Calculated properties

## Au$_{5}$GeO$_{4}$ (P2$_{1}$/c), (10-1) facet
r²SCAN results
surface energy: 0.5 J/m²

## Cs$_{3}$AlO$_{3}$ (P2$_{1}$/c), (010) facet, Cs termination above Cs and O
r²SCAN results
surface energy: 0.2 J/m²